Calculated properties

Formula & Space group & System & Method & Remark & Result \\
\hline
α-Al2O3 & R-3c & C on Al's site next to La on Al's site & HSE & C_Al–La_Al(-4) has rearranged away from the named sites; the host may rearrange around C_Al–La_Al(-4); C_Al–La_Al(-4) may not be converged; the host may rearrange around C_Al(-3) & binding energy (positive if they attract) (C_Al(-3) + La_Al(0) + e⁻ → C_Al–La_Al(-4)) 2.54 eV \\
indium gallium zinc oxide & P2/m, #10 & vacancy-nitrogen pair (Vac$_\text{In}$–N$_\text{O}$), an ordered alloy & HSE & - & binding energy (positive if they attract) (N_O(0) + v_In(-3) → N_O–v_In(-3)) -0.19 eV \\
m-zirconium oxide & - & chlorine-calcium pair (Cl$_\text{O}$–Ca$_\text{Zr}$) & HSE & - & binding energy (positive if they attract) (Fermi level at mid-gap) 0.95 eV; binding energy (positive if they attract) (Fermi level at the conduction band's bottom) 0.65 eV \\
4H-carborundum & P6$_3$mc, #186 & defect pair of a substitutional vanadium impurity at the silicon site and a substitutional beryllium impurity at the silicon site & HSE & - & binding energy (positive if they attract) (Be_Si(-1) + V_Si(+1) → Be_Si–V_Si(0)) 0.73 eV; binding energy (positive if they attract) (Be_Si(-1) + V_Si(0) → Be_Si–V_Si(-1)) 1.24 eV; binding energy (positive if they attract) (Be_Si(-2) + V_Si(0) → Be_Si–V_Si(-2)) 0.37 eV \\
ferroelectric orthorhombic hafnium dioxide & - & zirconium-magnesium pair (Zr$_\text{Hf}$–Mg$_\text{Hf}$) & r²SCAN & - & binding energy (positive if they attract) (Mg_Hf(-2) + Zr_Hf(0) → Mg_Hf–Zr_Hf(-2)) 0.04 eV \\